formula & symmetry & theory & cell volume V (6 atoms) [Å³] \\
\hline
Hf2S2SeTe & P3m1 & PBE+D3(BJ) & 143.0 \\